Calculated properties

## ordered BeSn0.5Ge0.5As2 in No. 82, absolute temperature 300 K
r2SCAN results
median free path (heat carriers): 290 nm
median speed (heat carriers): 2.6 km/s
median lifetime (heat carriers): 92 ps

## B8CrTa3 in No. 191
r2SCAN results
colour CIELAB (L*): 83
colour CIELAB (a*): 0.00
colour CIELAB (b*): 7
colour CIELAB (C*): 7

## CaAl2O4 in P21/m
B3LYP results
calculated band gap: 7.16 eV

## RuBi2 in C2/m
TM results
volume: 24.6 Å³/atom

## Fe3Si in Fm-3m, dilute Sb solute
r2SCAN results
remark: it replaces Si
heat of solution at saturation: 1.27 eV
change of volume: 10.4 Å³ per solute atom

## Ag2F4Pd in No. 14
r2SCAN with spin–orbit coupling results
valence spin splitting: 0.00 meV
valence spin splitting coefficient α: 0.00 eV Å
conduction spin splitting: 0.00 meV
conduction spin splitting coefficient α: 0.00 eV Å

## In2SnTe in No. 122
r2SCAN results
bulk modulus: 36 GPa

## GeIrSe4 in C2/m
r2SCAN+rVV10 results
band centre from the Fermi level (filled shells, Se 4p): -2.95 eV